Calculated properties

crystal	space group	method	result
Er2Co(SO4)2(TeO3)2	P-1, #2	r2SCAN+U	electric field gradient V_zz at S 1.70 ×10²¹ V/m²; S quadrupolar asymmetry parameter η_Q 0.68; size of the S NMR quadrupolar coupling C_Q 2.85 MHz; highest ν_NQR(S) 1.53 MHz
C10H16N10S2Zn	C2/c, #15	r2SCAN+rVV10	electric field gradient V_zz at Zn 2.85 ×10²¹ V/m²; Zn quadrupolar asymmetry parameter η_Q 0.29; size of the Zn NMR quadrupolar coupling C_Q 8.41 MHz; highest ν_NQR(Zn) 2.48 MHz; electric field gradient V_zz at S 20.2 ×10²¹ V/m²; S quadrupolar asymmetry parameter η_Q 0.04
SrSn5Te7	Cmcm, #63	r2SCAN+rVV10	electric field gradient V_zz at Sr 4.78 ×10²¹ V/m²; Sr quadrupolar asymmetry parameter η_Q 0.27; size of the Sr NMR quadrupolar coupling C_Q 35.2 MHz; highest ν_NQR(Sr) 5.84 MHz
Rb4Y3USe8	R-3m, #166	r2SCAN+rVV10	electric field gradient V_zz at Y 1.42 ×10²¹ V/m²; Y quadrupolar asymmetry parameter η_Q 0.29
FrNiBr3	P6_3/mmc, #194	r2SCAN+U+rVV10	electric field gradient V_zz at Br -18.2 ×10²¹ V/m²; Br quadrupolar asymmetry parameter η_Q 0.51; size of the Br NMR quadrupolar coupling C_Q 136 MHz; highest ν_NQR(Br) 70.7 MHz
FrSbBrF3	P-1, #2	DFT (r2SCAN)	electric field gradient V_zz at Br -11.1 ×10²¹ V/m²; Br quadrupolar asymmetry parameter η_Q 0.17; size of the Br NMR quadrupolar coupling C_Q 82.6 MHz; highest ν_NQR(Br) 41.5 MHz
YPd2Sn	P21/m	DFT (r2SCAN)	electric field gradient V_zz at Y -2.67 ×10²¹ V/m²; Y quadrupolar asymmetry parameter η_Q 0.12; electric field gradient V_zz at Sn 7.66 ×10²¹ V/m²; Sn quadrupolar asymmetry parameter η_Q 0.10
Cs2Al2O(OH)6	Aea2, #41	DFT (r2SCAN)	electric field gradient V_zz at Cs 8.19 ×10²¹ V/m²; Cs quadrupolar asymmetry parameter η_Q 0.20; size of the Cs NMR quadrupolar coupling C_Q 0.679 MHz; highest ν_NQR(Cs) 0.145 MHz; electric field gradient V_zz at Al -1.22 ×10²¹ V/m²; Al quadrupolar asymmetry parameter η_Q 0.43
NaSn	I4_1/acd, #142	DFT (r2SCAN)	electric field gradient V_zz at Sn -6.76 ×10²¹ V/m²; Sn quadrupolar asymmetry parameter η_Q 0.63
Tl2SeS2	Cmc21	r2SCAN+rVV10	electric field gradient V_zz at Se -60.4 ×10²¹ V/m²; Se quadrupolar asymmetry parameter η_Q 0.33; electric field gradient V_zz at S 22.1 ×10²¹ V/m²; S quadrupolar asymmetry parameter η_Q 0.09; size of the S NMR quadrupolar coupling C_Q 37.1 MHz; highest ν_NQR(S) 18.6 MHz
Sr2ZnGe2OS6	P-42_1m, #113	DFT (r2SCAN)	electric field gradient V_zz at O 10.1 ×10²¹ V/m²; O quadrupolar asymmetry parameter η_Q 0.72; size of the O NMR quadrupolar coupling C_Q 6.27 MHz; highest ν_NQR(O) 1.74 MHz
Ba8CuGa2	C2/m, #12	DFT (r2SCAN)	electric field gradient V_zz at Cu 2.35 ×10²¹ V/m²; Cu quadrupolar asymmetry parameter η_Q 0.41; size of the Cu NMR quadrupolar coupling C_Q 12.5 MHz; highest ν_NQR(Cu) 6.41 MHz; electric field gradient V_zz at Ga -3.98 ×10²¹ V/m²; Ga quadrupolar asymmetry parameter η_Q 0.79
Ca6MgAg	I4/mmm, #139	DFT (r2SCAN)	electric field gradient V_zz at Mg -0.24 ×10²¹ V/m²; Mg quadrupolar asymmetry parameter η_Q 0.00; size of the Mg NMR quadrupolar coupling C_Q 1.13 MHz; highest ν_NQR(Mg) 0.339 MHz; electric field gradient V_zz at Ag 2.48 ×10²¹ V/m²; Ag quadrupolar asymmetry parameter η_Q 0.00
YScPtAg	P4mm	DFT (r2SCAN)	electric field gradient V_zz at Y -2.74 ×10²¹ V/m²; Y quadrupolar asymmetry parameter η_Q 0.00; electric field gradient V_zz at Sc 1.16 ×10²¹ V/m²; Sc quadrupolar asymmetry parameter η_Q 0.00; size of the Sc NMR quadrupolar coupling C_Q 6.16 MHz; highest ν_NQR(Sc) 1.32 MHz
Y2ScRhPd2Sn3	Amm2, #38	DFT (r2SCAN)	electric field gradient V_zz at Rh 9.95 ×10²¹ V/m²; Rh quadrupolar asymmetry parameter η_Q 0.10; electric field gradient V_zz at Pd 13.8 ×10²¹ V/m²; Pd quadrupolar asymmetry parameter η_Q 0.14; size of the Pd NMR quadrupolar coupling C_Q 220 MHz; highest ν_NQR(Pd) 65.6 MHz
CoAuSe4	P2/m	DFT (r2SCAN)	electric field gradient V_zz at Co 1.85 ×10²¹ V/m²; Co quadrupolar asymmetry parameter η_Q 0.95; size of the Co NMR quadrupolar coupling C_Q 18.8 MHz; highest ν_NQR(Co) 3.63 MHz
Sc2V2O7	C2/m, #12	r2SCAN+U	electric field gradient V_zz at Sc -2.13 ×10²¹ V/m²; Sc quadrupolar asymmetry parameter η_Q 0.85; size of the Sc NMR quadrupolar coupling C_Q 11.3 MHz; highest ν_NQR(Sc) 2.24 MHz; electric field gradient V_zz at V -5.31 ×10²¹ V/m²; V quadrupolar asymmetry parameter η_Q 0.13
AgCrF4	Pmna	r2SCAN+U	electric field gradient V_zz at Ag -12.1 ×10²¹ V/m²; Ag quadrupolar asymmetry parameter η_Q 0.17; electric field gradient V_zz at Cr -5.21 ×10²¹ V/m²; Cr quadrupolar asymmetry parameter η_Q 0.12; size of the Cr NMR quadrupolar coupling C_Q 18.9 MHz; highest ν_NQR(Cr) 9.48 MHz
Ba8Au2S	C2/m, #12	DFT (r2SCAN)	electric field gradient V_zz at S -0.94 ×10²¹ V/m²; size of the S NMR quadrupolar coupling C_Q 1.58 MHz; highest ν_NQR(S) 0.803 MHz
VFe4Au	F-43m, #216	DFT (r2SCAN)	electric field gradient V_zz at V 0.00 ×10²¹ V/m²; electric field gradient V_zz at Fe -9.57 ×10²¹ V/m²; Fe quadrupolar asymmetry parameter η_Q 0.00; electric field gradient V_zz at Au 0.00 ×10²¹ V/m²
CdGeAsP	I2_12_12_1, #24	DFT (r2SCAN)	electric field gradient V_zz at Cd 4.80 ×10²¹ V/m²; Cd quadrupolar asymmetry parameter η_Q 0.70; electric field gradient V_zz at Ge -0.25 ×10²¹ V/m²; Ge quadrupolar asymmetry parameter η_Q 0.54; size of the Ge NMR quadrupolar coupling C_Q 1.17 MHz; highest ν_NQR(Ge) 0.190 MHz
La2RhAu3Ga4	P-4m2, #115	DFT (r2SCAN)	electric field gradient V_zz at La 3.91 ×10²¹ V/m²; La quadrupolar asymmetry parameter η_Q 0.15; size of the La NMR quadrupolar coupling C_Q 19.5 MHz; highest ν_NQR(La) 4.17 MHz; Rh quadrupolar asymmetry parameter η_Q 0.00
CsAsOF4	P2_1/c, #14	DFT (r2SCAN)	electric field gradient V_zz at Cs -3.33 ×10²¹ V/m²; Cs quadrupolar asymmetry parameter η_Q 0.22; size of the Cs NMR quadrupolar coupling C_Q 0.276 MHz; highest ν_NQR(Cs) 0.059 MHz; electric field gradient V_zz at As 5.92 ×10²¹ V/m²; As quadrupolar asymmetry parameter η_Q 0.38
CuGaTe2	R3m, #160	r2SCAN+rVV10	electric field gradient V_zz at Cu 5.21 ×10²¹ V/m²; Cu quadrupolar asymmetry parameter η_Q 0.00; size of the Cu NMR quadrupolar coupling C_Q 27.7 MHz; highest ν_NQR(Cu) 13.9 MHz; electric field gradient V_zz at Ga -5.82 ×10²¹ V/m²; Ga quadrupolar asymmetry parameter η_Q 0.00
La2IBr2	C2/m, #12	r2SCAN+rVV10	electric field gradient V_zz at I -17.8 ×10²¹ V/m²; I quadrupolar asymmetry parameter η_Q 0.78; size of the I NMR quadrupolar coupling C_Q 296 MHz; highest ν_NQR(I) 81.1 MHz
Tl2Sn2Se3	C2/m	r2SCAN+rVV10	electric field gradient V_zz at Tl -8.98 ×10²¹ V/m²; Tl quadrupolar asymmetry parameter η_Q 0.31; electric field gradient V_zz at Sn -14.1 ×10²¹ V/m²; Sn quadrupolar asymmetry parameter η_Q 0.01
Ti4VFe3	P4/mmm, #123	DFT (r2SCAN)	electric field gradient V_zz at V 4.80 ×10²¹ V/m²; V quadrupolar asymmetry parameter η_Q 0.00; size of the V NMR quadrupolar coupling C_Q 6.03 MHz; highest ν_NQR(V) 1.29 MHz
CsAgZrS3	P2_1/m, #11	r2SCAN+rVV10	electric field gradient V_zz at Cs -7.58 ×10²¹ V/m²; Cs quadrupolar asymmetry parameter η_Q 0.95; size of the Cs NMR quadrupolar coupling C_Q 0.628 MHz; highest ν_NQR(Cs) 0.122 MHz; electric field gradient V_zz at Ag -0.85 ×10²¹ V/m²; Ag quadrupolar asymmetry parameter η_Q 0.32
Sc4Co2IrCu	R-3m, #166	DFT (r2SCAN)	electric field gradient V_zz at Co -0.82 ×10²¹ V/m²; Co quadrupolar asymmetry parameter η_Q 0.26; size of the Co NMR quadrupolar coupling C_Q 8.28 MHz; highest ν_NQR(Co) 1.76 MHz; electric field gradient V_zz at Cu -0.80 ×10²¹ V/m²; Cu quadrupolar asymmetry parameter η_Q 0.29
Cs2Cu2CrS4	P4_2/mcm, #132	DFT (r2SCAN)	electric field gradient V_zz at S -4.63 ×10²¹ V/m²; S quadrupolar asymmetry parameter η_Q 0.22; size of the S NMR quadrupolar coupling C_Q 7.76 MHz; highest ν_NQR(S) 3.91 MHz
NaAc2NbO6	P2_1/c, #14	DFT (r2SCAN)	electric field gradient V_zz at Na -0.30 ×10²¹ V/m²; Na quadrupolar asymmetry parameter η_Q 0.71; size of the Na NMR quadrupolar coupling C_Q 0.753 MHz; highest ν_NQR(Na) 0.407 MHz; electric field gradient V_zz at Ac -24.5 ×10²¹ V/m²; Ac quadrupolar asymmetry parameter η_Q 0.14
WCoNi	Imm2, #44	DFT (r2SCAN)	electric field gradient V_zz at Ni 1.68 ×10²¹ V/m²; Ni quadrupolar asymmetry parameter η_Q 0.79; size of the Ni NMR quadrupolar coupling C_Q 6.57 MHz; highest ν_NQR(Ni) 3.61 MHz